## Al4CdO8Zn (space group F-43m, no. 216)
PBE results
unit-cell volume (56 atoms): 579.5 Å³